Simulation summary

## CrP2/AlGaSb2(110)
r2SCAN results
interface energy per unit area: 1.20 J/m²

## NbRuCo2 [No. 38]
PBEsol results
ΔH_f: -0.15 eV/atom

## HfVTe4 [P2/m]
r2SCAN+rVV10 results
44 component of the elastic stiffness tensor in Voigt notation: 15.8 GPa
55 component of the elastic stiffness tensor in Voigt notation: 15.6 GPa
66 component of the elastic stiffness tensor in Voigt notation: 27.2 GPa
15 component of the elastic stiffness tensor in Voigt notation: -6.0 GPa
25 component of the elastic stiffness tensor in Voigt notation: 4.9 GPa
35 component of the elastic stiffness tensor in Voigt notation: 0.3 GPa

## CaMnB2O5 [No. 14]
r2SCAN+U results
46 component of the elastic stiffness tensor in Voigt notation: 1.3 GPa

## CaNiAl3 [I4mm]
r2SCAN results
number of 3d electrons per nickel atom in filled states: 9.0
centre of gravity of the occupied Ni 3d states with respect to the Fermi energy: -1.91 eV
number of 3p electrons per aluminum atom in filled states: 2.4
centre of gravity of the occupied Al 3p states with respect to the Fermi energy: -2.84 eV

## BaZnSiO4 [No. 173], electrons in the conduction band
r2SCAN with spin–orbit coupling results
absolute Seebeck coefficient S(T = 900 K) at doping level N = 1e+18 cm⁻³: -544 uV/K
absolute Seebeck coefficient S(T = 900 K) at doping level N = 1e+19 cm⁻³: -348 uV/K
absolute Seebeck coefficient S(T = 900 K) at doping level N = 1e+20 cm⁻³: -165 uV/K

## wurtzite AlN [No. 186], (Sc(Al)–H(i)) defect complex
r2SCAN results
metastable trap level E_t − E_v (+1/0): 3.61 eV
metastable trap level E_t − E_v (0/-1): 1.57 eV

## ScZrGe (001) [No. 129], 15.0 Å thin film
LDA results
electronic density of states near the Fermi level (within about 0.2 eV): 0.730 states/eV per atom

## ordered In0.8Ga0.2P0.8As0.2 (010) [No. 44], 8.2 Å thin film
TASK results
calculated E_g^dir: 2.014 eV

## CaMgP2O7 [P-1], V on Mg's site
HSE06 results
remark: further charges may be stable
trap level E_t − E_v (+2/+1): 1.00 eV
trap depth E_c − E_t (+2/+1): 6.22 eV
trap level E_t − E_v (+1/0): 3.25 eV
trap depth E_c − E_t (+1/0): 3.97 eV
trap level E_t − E_v (0/-3): 6.46 eV
trap depth E_c − E_t (0/-3): 0.75 eV

## Rh2AuGe [No. 123]
r2SCAN results
first-neighbor distance r(Rh–Ge): 2.52 Å
first-neighbor distance r(Rh–Au): 2.88 Å

## CuGeF6 [No. 14]
r2SCAN results
hole effective density of states (Nv) at 300 K: 4.6e+20 cm⁻³
separation of the two highest valence bands in the VBM spin channel: 0.00 eV
magnitude of the VBM offset between spin channels: 0.83 eV

## Pb2MoO5 (11-1) [No. 12], Pb termination above O
r2SCAN results
out-of-plane displacement of outer lead atoms (positive away from the slab centre): 0.10 Å

## EuIn2P2 (10-11) [No. 194], In (out of EuIn2) termination above In, P and Eu
r2SCAN+rVV10 results
electron work function: 3.88 eV

## ZnSc2SnN4 [No. 6], at the lattice parameters of ZnGa2SnN4
PBEsol results
m_h* (harmonic average over directions): 1.093 mₑ

## Zr2AlGe [No. 11]
r2SCAN results
Zr 4d projected DOS at the Fermi level (states/eV per Zr atom): 0.76
Al 3p projected DOS at the Fermi level (states/eV per Al atom): 0.11
Ge 4s projected DOS at the Fermi level (states/eV per Ge atom): 0.004
Ge 4p projected DOS at the Fermi level (states/eV per Ge atom): 0.058

## Mg2TaN3 [No. 36], absolute temperature 600 K
r2SCAN results
cubic anharmonic force as a percentage of the harmonic force at classical thermal displacements: 20
percentage contribution of four-phonon processes to the scattering of heat-carrying phonons: 5
percentage of lattice thermal conductivity from wave-like tunnelling: 2

## Sr2GdCu2GaO7 [No. 46]
r2SCAN and HSE06 results
remark: signs depend on the cell's orientation
piezoelectric charge coefficient d15: -3.8 pC/N
piezoelectric charge coefficient d24: -0.5 pC/N
piezoelectric charge coefficient d31: -2.7 pC/N
piezoelectric charge coefficient d32: -0.1 pC/N
piezoelectric charge coefficient d33: 3.3 pC/N

## Mg3Sc2UN6 [No. 12]
r2SCAN results
hole effective mass along the b axis: 1.5 mₑ
hole mass along an axis tilted 3° from [101]: 1.6 mₑ
hole mass along an axis tilted 4° from [10−1]: 3.0 mₑ

## Sc2Sb/Ge(001)
r2SCAN with HSE06 band edges results
remark: this method failed its lab check
Schottky barrier height for electrons: 0.19 eV
Schottky barrier height for holes: 0.46 eV

## CuGaW2O8 [No. 15]
r2SCAN results
m_e*: 2.00 mₑ

## SrCa7Mn6Cr2O23 [No. 1]
r2SCAN+U results
electron DOS mass m_de: 2.1 mₑ
conduction band effective density of states N_c at 300 K: 7.5e+19 cm⁻³
energy offset of the next same-spin conduction band: 0.04 eV
energy separation to the opposite-spin conduction band minimum: 0.09 eV
effective hole mass: 10 mₑ
hole density-of-states effective mass: 8.6 mₑ

## Fe3AlGe2 [P6/mmm], spins ferromagnetic
WC results
calculated electronic band gap: 0.00 eV

## ordered Ba0.25Ca0.75Se [No. 123]
AM05 results
Debye temperature from elastic constants: 284.5 K

## Ba2Sn3O8 [No. 12], +1.5% (001) biaxial strain
vdW-DF3-opt1 results
volume: 16.5 Å³/atom

## Al5P3S3 [No. 25], electrons in the conduction band
r2SCAN with spin–orbit coupling results
maximum S²σ/τ at 300 K for abs(S) ≥ 100 μV/K: 7.1 ×10¹⁰ W/(m K² s)

## CoAlIrO6 [No. 163]
r2SCAN+U results
principal EFG component V_zz at the Co site: 8.23 ×10²¹ V/m²
Co quadrupolar coupling magnitude: 83.6 MHz
highest Co NQR frequency: 17.2 MHz
principal EFG component V_zz at the Al site: -0.61 ×10²¹ V/m²
η_Q(Al): 0.66

## InGa6As6Sb [No. 160], pressurized to 4 GPa
LAK results
calculated electronic band gap: 0.58 eV

## Sc4NiAl3 [P4/mmm]
r2SCAN results
first-neighbor distance r(Sc–Ni): 2.76 Å
first-neighbor distance r(Sc–Al): 2.91 Å

## Na3Cu(NO3)(P2O7)·3H2O [No. 11]
r2SCAN results
separation of the two highest valence bands in the VBM spin channel: 0.02 eV

## Pd7InBi2Te2 [No. 139]
r2SCAN results
Pd 4d projected DOS at the Fermi level (states/eV per Pd atom): 0.20
In 5s projected DOS at the Fermi level (states/eV per In atom): 0.081
In 5p projected DOS at the Fermi level (states/eV per In atom): 0.17
Bi 6s projected DOS at the Fermi level (states/eV per Bi atom): 0.027
Bi 6p projected DOS at the Fermi level (states/eV per Bi atom): 0.47
Te 5s projected DOS at the Fermi level (states/eV per Te atom): 0.030

## Ti6PdIn [No. 200]
r2SCAN results
ΔH_f: -0.24 eV/atom